Computed values

- tetratin triphosphide (Sn4P3) (R-3m): r²SCAN+rVV10 density 5.87 g/cm³, cohesive energy 3.55 eV/atom, states at Fermi level 0.23 per eV per atom [observed: density 5.87 g/cm³ (As3Sn4 type, X-ray diffraction)]
- Ge7C (P-43m): BLYP density of states within about 0.4 eV of the Fermi level 0.119 states/eV per atom